Calculated properties

HSE06+D3(BJ) gives Br1 I1 Lu1 in P2₁/m an atomic volume of 29 Å^3/atom.
r2SCAN with HSE06 band edges gives a ScRh/Si(111) Schottky junction (remark: this method failed its lab check) an n-type SBH of 0.40 eV and a p-type SBH of 0.72 eV.
r2SCAN+rVV10 shifted to the HSE06 gap predicts that CsCrSnSe4 in Pm has a computed absorption threshold measured from the band-gap energy of 0.46 eV, an energy at which direct absorption first reaches 10 per micrometre of 2.37 eV, an α at 589 nm (direct transitions only) of 4.5 per μm and a limiting efficiency of a 0.5-micrometre-thick solar cell based on the direct absorption spectrum of 19.8 %.
r2SCAN predicts that Ba1 Bi2 Ga2 O7 in C2 (remark: signs depend on the cell's orientation) has a NLO coefficient d22 of -4.61 pm/V, a NLO coefficient d16 of 4.44 pm/V, a NLO coefficient d23 of -1.25 pm/V and a NLO coefficient d14 of -0.87 pm/V.
r2SCAN predicts that Ge2 Pt2 S1 Te1 in P2₁ has an a of 6.112 Å, a unit-cell parameter b of 6.127 Å, a lattice parameter c of 6.121 Å, a volumetric mass density of 10.07 g/cm^3, a mean distance to the closest neighbouring atom of 2.467 Å and an angle between the a and c axes of the conventional cell of 91.49 °.
r2SCAN predicts that Ca1 Pd3 Zn2 in P6/mmm has an average Bader charge of Ca of 1.46 e, an average Bader charge of Pd of -0.64 e and an average Bader charge of Zn of 0.24 e.
r2SCAN+rVV10 shifted to the HSE06 gap predicts that Cu2SnCl6 in R-3 has a computed absorption threshold measured from the band-gap energy of 0.11 eV, an energy at which direct absorption first reaches 10 per micrometre of 2.45 eV, an α at 589 nm (direct transitions only) of 0.10 per μm and a limiting efficiency of a 0.5-micrometre-thick solar cell based on the direct absorption spectrum of 18.1 %.
r2SCAN gives Ag1 B1 Ir1 in Fdd2 an interband part of Im ε(ω) at a photon energy of 3 eV of 15 and an interband part of Im ε(ω) at a photon energy of 5 eV of 7.6.
r2SCAN+rVV10 predicts that niobium oxide trifluoride in Cmcm has a B/G of 1.41, a P-wave velocity VP of 5.72 km/s, a speed of sound (transverse waves) of 3.45 km/s, a mean sound velocity vm of 3.82 km/s, a Debye temperature of 486 K and a κL,min of 1.3 W/mK.
r2SCAN with HSE06 band edges gives an ErSi/Si(111) Schottky junction (remark: 4f levels left out) an n-type SBH of 0.434 eV and a p-type SBH of 0.685 eV. As measured, ErSi on Si has a Schottky barrier for electrons of 0.28 eV (film, to inversion layer on p-type Si) and a Schottky barrier for holes of 0.84 eV (p-type substrate).
r2SCAN predicts that B2 Ba1 O6 Zn2 in P1̄ has a stiffness matrix element C24 of -29.6 GPa, a stiffness matrix element C25 of 2.8 GPa, a stiffness matrix element C26 of -9.6 GPa, a stiffness matrix element C34 of -10.9 GPa, a stiffness matrix element C35 of 6.6 GPa and a stiffness matrix element C36 of 5.2 GPa.
WC predicts that La3YO in Pm-3m (on the lattice of La3InO) (remark: doubtful) has a mean density of states in a window of roughly ±0.2 eV centred on EF of 0.820 states/eV per atom.
HSE06 predicts that ZrRhCuSi2 in I-4m2 has a computed VBM–CBM gap of 0.0 eV.
r2SCAN gives Ga1 O6 Sn1 Ta1 in P3̄1c a computed VBM–CBM gap of 3.5 eV.
r2SCAN+rVV10 gives C₁₆H₃₈I₂N₄O₂ in P1̄ a convex hull distance ΔE_hull of 91 meV per atom, a cohesive energy of 4.13 eV atom⁻¹, a volumetric mass density of 1.77 g/cm^3 and an energy of formation including the spin-orbit interaction of -0.261 eV atom⁻¹.
r2SCAN gives In13 Mg3 in P4/mmm a dNN(In–In) of 3.25 Å and a shortest Mg–In distance of 3.25 Å.
HSE06 predicts that P_Si in a-Si–N (42.9 at.% Si and 57.1 at.% N) (mean over sites) (remark: this method failed its lab check in oxides; a learned potential made the glass; only 3 of 6 sites gave a value) has an effective on-site correlation energy U at charge 0 of -0.60 eV.
vdW-DF2 gives LaTi3 in P-6m2 a formation energy per atom of 0.3 eV atom⁻¹.
r2SCAN gives Hf1 O4 Sn1 in Cmmm (at 9 GPa) an a of 6.667 Å, a unit-cell parameter b of 6.720 Å, a lattice parameter c of 3.172 Å, a volumetric mass density of 8.441 g/cm^3, a mean distance to the closest neighbouring atom of 2.040 Å and a minimum first-shell coordination distance d_min of Sn of 2.030 Å.
r2SCAN and r2SCAN+rVV10 predicts that Cd3SeS2 in Fdd2 (remark: signs depend on the cell's orientation) has an ionic contribution to the clamped EO tensor element r42 of -1.05 pm/V, an ionic contribution to the clamped EO tensor element r23 of -1.03 pm/V, an ionic contribution to the clamped EO tensor element r51 of 1.05 pm/V, an ionic contribution to the clamped EO tensor element r13 of 1.04 pm/V and an ionic contribution to the clamped EO tensor element r33 of 0.01 pm/V.
r2SCAN gives C5 O3 Ti8 in R3̄m a 400–700 nm absorption cross section per volume of a sphere in water in the small-particle limit of 21 μm²/μm³ and a 700–1350 nm absorption cross section per volume of a sphere in water in the small-particle limit of 8.4 μm²/μm³.
r2SCAN gives Hf2 Mg1 Zr1 in P4/mmm a bare Drude plasma energy of 4.01 eV, a lowest bare plasma energy over all polarisations of 3.07 eV, a lowest bulk plasmon energy of 14.78 eV, a LSPR quality factor −ε′/ε″ (λ = 633 nm) of 0.38, a solar absorptance αs (opaque) of 38 % and a visible transmittance T_vis at a film thickness of 10 nm of 25 %.
r2SCAN+rVV10 predicts that K2 Si1 Te4 Zn1 in I4̄2m has a Te 5s-band center vs. VBM (occupied states) of -10.36 eV, a per-atom electron population of the occupied Te(5p) states of 4.7 and a Te 5p-band center vs. VBM (occupied states) of -1.75 eV.
r2SCAN gives enargite-type copper(I) tetrathiophosphate a frequency of the most intense IR-active phonon of 452 cm⁻¹, an IIR of the strongest band of 529 km/mol, a sum of infrared (IR) band intensities of 1593 km/mol and a highest infrared-active longitudinal optical mode frequency of 505 cm⁻¹.